First-principles data

CoPd in P4/mmm by PBEsol -> unit cell volume (2 atoms) 25.41 Å³
rock salt SnTe in Fm-3m, #225 by HSE06+D3 -> unit cell volume (8 atoms) 242.3 Å³, volume per atom 30.29 Å³
GaLa3 in P6_3/mmc, #194 by r2SCAN -> unit cell volume (Z = 2) 241.3 Å³, volume per atom 30.16 Å³
Ga4ScN5 in P3m1, #156 by r²SCAN+rVV10 -> unit cell volume 114.8 Å³, number of formula units Z 1
wolframite-type MoNiO4 by HSE06 -> unit cell volume (Z = 2) 126.8 Å³, volume per atom 10.57 Å³
Cr2SiO4 in Fddd by HSE06 -> unit cell volume 623.8 Å³, number of atoms in the cell 56
hexagonal perovskite CuCsCl3 in P6_122, #178 by r²SCAN+rVV10 -> unit cell volume 793.5 Å³, number of atoms in the cell 30
Li4Be2SnGe in P-4m2 by MACE-MPA-0 (machine-learned potential) -> unit cell volume (8 atoms) 106.1 Å³
Zn2CuPd in P4/mmm, #123 by r2SCAN -> unit cell volume 52.92 Å³, number of atoms in the cell 4
WMg2CaO6 in R3, #146 by r²SCAN+D3(BJ) -> unit cell volume (hexagonal axes, 30 atoms) 340.7 Å³
NbInS4 in R-3m, #166 by PBEsol -> unit cell volume (hexagonal axes) 356.1 Å³, number of formula units Z 3, volume per atom 19.78 Å³
AlGaNAs in Pmm2, #25 by PBE -> unit cell volume (Z = 1) 66.30 Å³